Computed values

[SevenNet-0 (machine-learned potential)] tetragonal Ca3Hf2O7 (I4/mmm, tetragonal): unit cell volume (24 atoms) = 340.0 Å³, volume per atom = 14.17 Å³
[Stillinger-Weber (force field)] wurtzite CdTe: unit cell volume = 135.9 Å³, number of atoms in the cell = 4, volume per atom = 33.98 Å³
[HSE] orthorhombic Ba3O4Pb (Cmmm, orthorhombic): unit cell volume (16 atoms) = 323.7 Å³, volume per atom = 20.23 Å³
[r²SCAN+rVV10] orthorhombic B3NaO5 (Pnma, orthorhombic): unit cell volume (Z = 8) = 947.5 Å³